Computed values

Formula  Space group  Theory  Remark  Result
orthorhombic tungsten molybdenum sulfide (WMoS4)  Cmm2  GFN1-xTB (tight binding)  doubtful: it relaxed to a cell whose proportions differ from the given one's by over 8%  unit cell volume 208.4 Å³; number of formula units Z 2; volume per atom 17.37 Å³
hexagonal CoNiP  -  r2SCAN  -  unit cell volume (Z = 3) 94.88 Å³; volume per atom 10.54 Å³
triclinic intermetallic Pd5Cu2Ag2  P-1  r2SCAN  -  unit cell volume 132.6 Å³; number of atoms in the cell 9
cubic intermetallic LaFeAl3  Pm-3m  r2SCAN  -  unit cell volume (Z = 1) 94.92 Å³
trigonal ScGeIO6  P312  HSE06  -  unit cell volume 118.2 Å³; number of formula units Z 1; volume per atom 13.13 Å³
Sr2CoTiO6  P4/mbm  r2SCAN  -  unit cell volume (Z = 2) 227.6 Å³
Ba3Sn3Bi4  P21/m  r2SCAN  -  unit cell volume 753.4 Å³; number of formula units Z 2; volume per atom 37.67 Å³
Nb2TcOs  Fm-3m  r2SCAN  -  unit cell volume (16 atoms) 255.7 Å³
Ti3TaCN3  P4/mmm  r2SCAN  -  unit cell volume 79.56 Å³; number of atoms in the cell 8
half-Heusler MnPtSb  -  MACE-MPA-0 (machine-learned potential)  -  unit cell volume (12 atoms) 244.3 Å³
alpha-MoO3  Pnma  PBEsol  -  unit cell volume 221.1 Å³; number of atoms in the cell 16
tetragonal scandium oxide (ScO2)  P4_2/mnm  MACE-MPA-0 (machine-learned potential)  -  unit cell volume (6 atoms) 78.60 Å³
tetragonal GeO2  I-4  PBE  -  unit cell volume 730.5 Å³; number of formula units Z 10
Al6P5As  C222  PBEsol  -  unit cell volume (Z = 2) 500.5 Å³
GaAlN2  R3m  PET-MAD-S 1.6 (machine-learned potential)  -  unit cell volume (hexagonal axes, 12 atoms) 131.0 Å³; volume per atom 10.91 Å³
orthorhombic intermetallic Ta6V2Pt  Immm  HSE06  -  unit cell volume (Z = 2) 299.2 Å³
tetragonal magnesium copper tin telluride (MgCu2SnTe4)  I-42m  r2SCAN  -  unit cell volume (16 atoms) 479.5 Å³
triclinic HgGe15Si16S48  P1  r2SCAN+D4  -  unit cell volume 1874 Å³; number of formula units Z 1
orthorhombic NbTi3Si2Ge2  Pmm2  PBEsol  -  unit cell volume (Z = 1) 123.2 Å³; volume per atom 15.40 Å³
tetragonal copper zinc gallium telluride (CuZn2GaTe4)  I-42m  HSEsol  -  unit cell volume (Z = 2) 437.0 Å³; volume per atom 27.31 Å³
hexagonal molybdenum chromium rhenium carbide (Mo6CrRe2C9)  P-62m  r2SCAN  -  unit cell volume (18 atoms) 180.4 Å³
monoclinic In3AsSe3  Cm  r2SCAN+rVV10  -  unit cell volume (Z = 2) 408.5 Å³
orthorhombic calcium yttrium oxide (CaY2O4)  Cmcm  PBEsol  -  unit cell volume 387.9 Å³; number of formula units Z 4; volume per atom 13.85 Å³
Hf3CoC  Cmcm  r2SCAN  -  unit cell volume 319.8 Å³; number of formula units Z 4; volume per atom 15.99 Å³
triclinic C12H11Cl3CoN6  P-1  r2SCAN+rVV10  -  unit cell volume (66 atoms) 760.8 Å³; volume per atom 11.53 Å³
monoclinic BaClI  C2/m  vdW-DF2  -  unit cell volume 536.2 Å³; number of formula units Z 4
orthorhombic intermetallic V5Ni  Cmmm  r2SCAN  -  unit cell volume 153.0 Å³; number of formula units Z 2
NiBiTe  Pmn21  PBEsol  -  unit cell volume (Z = 2) 135.7 Å³; volume per atom 22.61 Å³
tetragonal tantalum zirconium carbide (TaZrC2)  P4/mmm  PBEsol  -  unit cell volume (Z = 1) 46.91 Å³; volume per atom 11.73 Å³
monoclinic hafnium ruthenium iridium oxide (HfRu2IrO8)  C2/m  PBE  -  unit cell volume 271.6 Å³; number of atoms in the cell 24
B31 NiSi  -  PET-OMat-S (machine-learned potential)  -  unit cell volume (Z = 4) 96.97 Å³
monoclinic radium actinium niobium oxide (Ra2AcNbO6)  C2/m  r2SCANh  -  unit cell volume (20 atoms) 345.0 Å³